phonons alone in r2SCAN, at 300 K run on Ac3AsSe2 (space group Immm) finished: electronic mean free path ℓ at room temperature calculated with r²SCAN = 9.4 nm